Calculated properties

r²SCAN predicts that In4Sn3O12 in P1 has a max. EO coefficient rij of 1.83 pm/V, a maximum electro-optic figure of merit n³r of 16.9 pm/V and a maximum n³r/ε with ε along the applied field of 0.94 pm/V.
r2SCAN+rVV10 gives alpha-caesium antimony chloride in P-3m1 a max. EO coefficient rij of 0.00 pm/V, a maximum electro-optic figure of merit n³r of 0.00 pm/V and a maximum n³r/ε with ε along the applied field of 0.00 pm/V.
r²SCAN gives wurtzite-derived Mg2PN3 a max. EO coefficient rij of 1.38 pm/V, a maximum electro-optic figure of merit n³r of 11.2 pm/V and a maximum n³r/ε with ε along the applied field of 0.87 pm/V.
r²SCAN gives Hf2ZrNi4Sb4 in I-42m a max. EO coefficient rij of 1.27 pm/V, a maximum electro-optic figure of merit n³r of 93.6 pm/V and a maximum n³r/ε with ε along the applied field of 4.40 pm/V.
r²SCAN predicts that Ag2GeS3 in Cmc21 has a max. EO coefficient rij of 4.89 pm/V, a maximum electro-optic figure of merit n³r of 97.5 pm/V and a maximum n³r/ε with ε along the applied field of 9.81 pm/V.
r2SCAN and r2SCAN+rVV10 gives 3R-moly disulfide a max. EO coefficient rij of 1.47 pm/V, a maximum electro-optic figure of merit n³r of 21.2 pm/V and a maximum n³r/ε with ε along the applied field of 3.56 pm/V.
r²SCAN predicts that Ba3La4O9 in R3 has a max. EO coefficient rij of 3.98 pm/V, a maximum electro-optic figure of merit n³r of 31.6 pm/V and a maximum n³r/ε with ε along the applied field of 1.20 pm/V.
r²SCAN gives AgZnPS4 in Pna21 a max. EO coefficient rij of 3.25 pm/V, a maximum electro-optic figure of merit n³r of 46.4 pm/V and a maximum n³r/ε with ε along the applied field of 5.32 pm/V.
r²SCAN gives YSnF7 in P21 a max. EO coefficient rij of 0.77 pm/V, a maximum electro-optic figure of merit n³r of 2.45 pm/V and a maximum n³r/ε with ε along the applied field of 0.38 pm/V.
r²SCAN predicts that Mg2GaSbN4 in Pmn21 has a max. EO coefficient rij of 1.57 pm/V, a maximum electro-optic figure of merit n³r of 19.0 pm/V and a maximum n³r/ε with ε along the applied field of 1.93 pm/V.
r2SCAN and r2SCAN+rVV10 gives wurtzite zinc telluride in P63mc a max. EO coefficient rij of 4.16 pm/V, a maximum electro-optic figure of merit n³r of 89.8 pm/V and a maximum n³r/ε with ε along the applied field of 8.73 pm/V.
r²SCAN predicts that ZnAl4As4Se in R3m has a max. EO coefficient rij of 1.61 pm/V, a maximum electro-optic figure of merit n³r of 35.4 pm/V and a maximum n³r/ε with ε along the applied field of 3.49 pm/V.
r²SCAN predicts that SrCu2GeSe4 in Ama2 has a max. EO coefficient rij of 2.88 pm/V, a maximum electro-optic figure of merit n³r of 76.8 pm/V and a maximum n³r/ε with ε along the applied field of 6.13 pm/V.
r²SCAN predicts that CaZnO2 in Pna21 has a max. EO coefficient rij of 1.22 pm/V, a maximum electro-optic figure of merit n³r of 8.19 pm/V and a maximum n³r/ε with ε along the applied field of 0.78 pm/V.
r2SCAN and r2SCAN+rVV10 predicts that DyAgTe2 in P-421m has a max. EO coefficient rij of 1.18 pm/V, a maximum electro-optic figure of merit n³r of 36.1 pm/V and a maximum n³r/ε with ε along the applied field of 1.99 pm/V.
r²SCAN predicts that Ca4GeS5 in I4 has a max. EO coefficient rij of 9.75 pm/V, a maximum electro-optic figure of merit n³r of 131 pm/V and a maximum n³r/ε with ε along the applied field of 9.26 pm/V.